MgGeSe₂ [P-3m1, trigonal] | r2SCAN | conventional cell volume (Z = 1): 87.60 Å³